boron nitride (BN) [No. 187], (0001) biaxial strain, ε∥ = -4.5%, ε⊥ = 0
functional: rev-vdW-DF2
remark: doubtful
hole mass (harmonic mean over directions): 0.853 m_e

ilmenite-type zinc metagermanate, under uniaxial strain of -2% in the [1-100] direction
functional: PBE
remark: doubtful
hole mass (harmonic mean over directions): 1.937 m_e

ordered Rb0.5Na0.5O [No. 59]
functional: PBEsol
remark: doubtful
hole mass (harmonic mean over directions): 3.261 m_e

magnesium aluminium oxide spinel [No. 227]
functional: LDA
hole mass (harmonic mean over directions): 2.628 m_e

rock-salt strontium monoselenide
functional: WC
hole mass (harmonic mean over directions): 0.403 m_e

CaMg2Sb2 [No. 164]
functional: LDA
hole mass (harmonic mean over directions): 0.208 m_e

wurtzite CdTe [P63mc]
functional: PBE
hole mass (harmonic mean over directions): 0.168 m_e
shear modulus (Hill average): 12.99 GPa
Young's modulus (Hill average): 34.68 GPa
elastic constant C11: 53.37 GPa
elastic constant C12: 28.35 GPa
expt.: CdTe (F-43m): hole mass 0.63 m_e, shear modulus 14.2 GPa; CdTe (zincblende, F-43m): Young's modulus 37 GPa

sodium trifluorozincate (NaZnF3) [No. 221]
functional: PBE
remark: doubtful
hole mass (harmonic mean over directions): 1.328 m_e

Hf3TiNi4Sn4 [P-43m]
functional: PBEsol
hole mass (harmonic mean over directions): 0.654 m_e
shear modulus (Hill average): 81.28 GPa
Young's modulus (Hill average): 204.2 GPa
highest zone-centre vibration of the computed cell: 245.5 cm⁻¹
energy of mixing from HfNiSn and TiNiSn in the F-43m structure: 7.696 meV/atom
Poisson's ratio (Hill average): 0.256

BeCdSSe [No. 156], (0001) biaxial strain, ε∥ = -2.25%, ε⊥ = 0
functional: optB86b-vdW
hole mass (harmonic mean over directions): 0.331 m_e
energy relative to the unstrained cell: 9.217 meV/atom
mean in-plane stress, positive in tension: -3.058 GPa

CsCu2Br3 [Cmcm], +1% uniaxial strain along [010], other dimensions held
functional: r2SCAN
hole mass (harmonic mean over directions): 2.106 m_e
energy relative to the unstrained cell: 0.045 meV/atom
uniaxial stress, positive in tension: 0.159 GPa

3C-carborundum, under uniaxial strain of -1% in the [110] direction
functional: PBEsol
hole mass (harmonic mean over directions): 0.497 m_e
energy relative to the unstrained cell: 1.726 meV/atom
uniaxial stress, positive in tension: -4.665 GPa
expt.: unstrained SiC (3C, F-43m): hole mass 0.45 m_e